Mg2Sc2RhAg3 [I4/mmm, no. 139] was studied in r2SCAN+rVV10, where its cell volume V (32 atoms) equals 571.1 Å³.